{"formula": "Sc10Tl4O3", "sg": "I4/mmm", "xc": "DFT (PBEsol)", "electrical resistivity of a square nanowire 8 nm wide at 300 K [uOhm cm]": 66.7}